First-principles data

* Ba$_{2}$Fe$_{13}$O$_{22}$ (#64): PET-OMat-S (machine-learned potential) unit cell volume (Z = 4) 1720 Å³
* ScBe$_{2}$ (#194): rev-vdW-DF2 unit cell volume 152.0 Å³, number of atoms in the cell 12, volume per atom 12.67 Å³
* Fe5Ni6Ge (C2/m): PBEsol unit cell volume 261.4 Å³, number of formula units Z 2, volume per atom 10.89 Å³
* KBiTe$_{2}$ (#166): r2SCAN unit cell volume (hexagonal axes) 446.9 Å³, number of atoms in the cell 12
* ZrCr2 (Cmcm): r2SCAN unit cell volume 798.2 Å³, number of formula units Z 16
* HfScMn$_{4}$Al$_{8}$ (#123): r2SCAN (remark: doubtful) unit cell volume 216.0 Å³, number of atoms in the cell 14
* PbMgK$_{2}$Te$_{4}$ (#121): B3PW91 unit cell volume (Z = 2) 575.2 Å³, volume per atom 35.95 Å³
* MgAlInSiO6 (R3): BEEF-vdW unit cell volume (hexagonal axes) 299.4 Å³, number of atoms in the cell 30
* CaPdGa (#62): r2SCAN unit cell volume 241.0 Å³, number of formula units Z 4, volume per atom 20.08 Å³
* Ba$_{2}$PdGa$_{7}$ (#115): r2SCAN unit cell volume 220.6 Å³, number of atoms in the cell 10
* AgHgSI (#51): r2SCAN+rVV10 unit cell volume 458.9 Å³, number of formula units Z 4
* TaOS (#65): r2SCAN unit cell volume (12 atoms) 184.0 Å³, volume per atom 15.33 Å³
* RuSn2 (P42/mnm): r2SCAN unit cell volume (Z = 2) 143.2 Å³
* Zr$_{5}$MoRh$_{4}$ (#123): PBEsol unit cell volume (10 atoms) 173.5 Å³
* AuMn (#221): WC (remark: not the ground state) unit cell volume 31.73 Å³, number of atoms in the cell 2
* CsPt$_{2}$Te$_{3}$ (#166): PET-OMat-S+D3(BJ) (machine-learned potential) unit cell volume (hexagonal axes) 1154 Å³, number of formula units Z 6, volume per atom 32.07 Å³
* indium(III) phosphide (#36): PBEsol unit cell volume 203.0 Å³, number of atoms in the cell 8
* V$_{2}$SiO$_{5}$ (#141): HSE06 unit cell volume 356.8 Å³, number of formula units Z 4
* ordered Ge$_{0.75}$Si$_{0.25}$S$_{2}$ (#9): optB86b-vdW unit cell volume (48 atoms) 1163 Å³
* Eu4SSe2Te (Cmmm): HSE06 unit cell volume 489.7 Å³, number of atoms in the cell 16
* Ni$_{2}$In (#62): PBEsol unit cell volume 159.4 Å³, number of formula units Z 4, volume per atom 13.29 Å³
* ordered IrAl$_{0.5}$Ga$_{0.5}$ (#225): MS0 unit cell volume (16 atoms) 214.6 Å³
* Lu$_{2}$NO (#166): r2SCAN unit cell volume (hexagonal axes, 12 atoms) 155.3 Å³, volume per atom 12.94 Å³
* Co3NiSi8 (Cmmm): PET-OMat-S (machine-learned potential) unit cell volume 308.4 Å³, number of atoms in the cell 24
* AgCdAsS$_{3}$ (#95): r2SCAN unit cell volume (48 atoms) 1014 Å³
* CdPbSnS$_{3}$ (#6): PET-MAD-S 1.6 (machine-learned potential) unit cell volume 298.9 Å³, number of formula units Z 2, volume per atom 24.91 Å³
* rock-salt lead(II) telluride (#225): PBEsol unit cell volume (Z = 4) 267.4 Å³, volume per atom 33.42 Å³
* MgTa2O6 (C2/m): PET-OMAD-S (machine-learned potential) unit cell volume (Z = 2) 222.2 Å³
* Mg$_{2}$Y$_{3}$Al (#164): WC unit cell volume 150.0 Å³, number of atoms in the cell 6
* SiCl$_{3}$ (#12): LDA unit cell volume (Z = 4) 410.4 Å³
* Al$_{2}$NbW$_{5}$ (#65): r2SCAN unit cell volume (32 atoms) 507.5 Å³, volume per atom 15.86 Å³
* K$_{2}$MgSnSe$_{4}$ (#121): r2SCAN+rVV10 unit cell volume (Z = 2) 440.0 Å³